First-principles data

| Compound | Space group | Method | Result |
|---|---|---|---|
| Ir2RuSi | I4/mcm | r²SCAN | total spin moment per formula unit 0.00 μB |
| MgB12H9 | C2 | r²SCAN | total magnetic moment per formula unit 0.00 μB |
| Na₂SbAsSe₄ | No. 5 | r²SCAN+rVV10 | magnetic moment per formula unit 0.00 μB |
| Rb₃Bi₂ScO₆ | No. 164 | r²SCAN | net moment 0.00 μB/formula unit |